With PBEsol, we obtain for Cu3 S3 Se1 Ta1 in R3m a volume of the conventional unit cell (hexagonal axes, 24 atoms) of 492.6 Å³.